{"formula": "NaRuP", "sg": "P4/nmm", "xc": "r²SCAN+rVV10", "unit-cell volume [Å³]": 104.5, "number of atoms in the cell": 6}